Computed values

orthorhombic La$_{2}$TiO$_{5}$ / DFT (PBEsol) / unit cell volume (Z = 4): 483.1 Å³ / volume per atom: 15.10 Å³
AgInSe$_{2}$ [P3m1, trigonal] / DFT (r2SCAN) / unit cell volume: 113.6 Å³ / number of atoms in the cell: 4